DFT results

tetragonal Fr$_{3}$Hg$_{2}$Cl$_{2}$F$_{5}$ (I4/mmm, #139) was studied in r2SCAN+rVV10, where its E$_{hull}$ equals 10 meV per atom, its crystallographic density D$_{x}$ equals 7.14 g/cm^3 and its formation energy with SOC equals -2.121 eV per atom. Within DFT (r2SCAN), NaPbCuO4 (Imma) is found to have an E$_{hull}$ of 91 meV per atom, a cohesive energy per atom of 3.72 eV per atom, a crystallographic density D$_{x}$ of 6.26 g/cm^3 and a formation energy with SOC of -0.951 eV per atom. Within r2SCAN+rVV10, monoclinic C$_{12}$H$_{24}$HgI$_{2}$O$_{6}$ (C2/m, #12) is found to have an E$_{hull}$ of 194 meV per atom, a cohesive energy per atom of 4.10 eV per atom, a crystallographic density D$_{x}$ of 2.63 g/cm^3 and a formation energy with SOC of -0.340 eV per atom. EuMgH4 (Cmc21) was studied in DFT (r2SCAN), where its E$_{hull}$ equals 0.0 meV per atom, its cohesive energy per atom equals 2.69 eV per atom and its crystallographic density D$_{x}$ equals 4.27 g/cm^3. trigonal RbHgGaF$_{6}$ (P312, #149) was studied in DFT (r2SCAN), where its E$_{hull}$ equals 29 meV per atom, its cohesive energy per atom equals 3.56 eV per atom, its crystallographic density D$_{x}$ equals 4.76 g/cm^3 and its formation energy with SOC equals -2.518 eV per atom. Within DFT (r2SCAN), monoclinic Rb$_{2}$NaNpO$_{4}$ (P2/m, #10) is found to have an E$_{hull}$ of 0.0 meV per atom, a cohesive energy per atom of 4.73 eV per atom, a crystallographic density D$_{x}$ of 5.99 g/cm^3 and a formation energy with SOC of -2.458 eV per atom. Within r2SCAN+U, triclinic LaNp$_{2}$O$_{6}$ (P$\bar{1}$, #2) is found to have an E$_{hull}$ of 11 meV per atom and a crystallographic density D$_{x}$ of 9.46 g/cm^3. tetragonal La$_{5}$Ag$_{2}$Au (I4/mcm, #140) was studied in DFT (r2SCAN), where its E$_{hull}$ equals 49 meV per atom, its cohesive energy per atom equals 3.93 eV per atom, its crystallographic density D$_{x}$ equals 7.54 g/cm^3 and its formation energy with SOC equals -0.335 eV per atom. monoclinic lanthanum magnesium titanate (La$_{2}$MgTiO$_{6}$) (C2/m, #12) was studied in DFT (r2SCAN), where its E$_{hull}$ equals 5 meV per atom, its cohesive energy per atom equals 6.69 eV per atom and its crystallographic density D$_{x}$ equals 6.09 g/cm^3. monoclinic Cs$_{2}$Cu$_{2}$Si$_{8}$O$_{19}$ (P2$_{1}$/m, #11) was studied in DFT (r2SCAN), where its E$_{hull}$ equals 0.0 meV per atom, its cohesive energy per atom equals 5.90 eV per atom and its crystallographic density D$_{x}$ equals 3.09 g/cm^3. Within r2SCAN+rVV10, orthorhombic Na$_{3}$BaSr$_{2}$Sb$_{2}$As (Amm2, #38) is found to have an E$_{hull}$ of 16 meV per atom, a cohesive energy per atom of 3.06 eV per atom, a crystallographic density D$_{x}$ of 4.15 g/cm^3 and a formation energy with SOC of -1.042 eV per atom. Within r2SCAN+rVV10, triclinic C$_{15}$H$_{19}$NO (P$\bar{1}$, #2) is found to have an E$_{hull}$ of 155 meV per atom, a cohesive energy per atom of 4.76 eV per atom and a crystallographic density D$_{x}$ of 1.25 g/cm^3. Within r2SCAN+rVV10, trigonal Cs$_{3}$Mg$_{2}$CdCl$_{9}$ (P$\bar{3}$m1, #164) is found to have an E$_{hull}$ of 9 meV per atom, a cohesive energy per atom of 3.45 eV per atom and a crystallographic density D$_{x}$ of 3.67 g/cm^3. Within r2SCAN+rVV10, triclinic C$_{20}$H$_{24}$Cl$_{6}$Sn$_{2}$ (P$\bar{1}$, #2) is found to have an E$_{hull}$ of 88 meV per atom, a cohesive energy per atom of 4.57 eV per atom, a crystallographic density D$_{x}$ of 1.99 g/cm^3 and a formation energy with SOC of -0.244 eV per atom. Within DFT (r2SCAN), tetragonal La$_{4}$CmN$_{5}$ (I4, #79) is found to have an E$_{hull}$ of 10 meV per atom, a cohesive energy per atom of 5.87 eV per atom, a crystallographic density D$_{x}$ of 7.94 g/cm^3, a total magnetic moment of 0.00 μB per formula unit and a formation energy with SOC of -1.531 eV per atom. rhombohedral Pb$_{3}$Bi$_{2}$Te$_{6}$ (R$\bar{3}$m, #166) was studied in r2SCAN+rVV10, where its E$_{hull}$ equals 4 meV per atom, its cohesive energy per atom equals 3.06 eV per atom, its crystallographic density D$_{x}$ equals 7.89 g/cm^3 and its formation energy with SOC equals -0.303 eV per atom.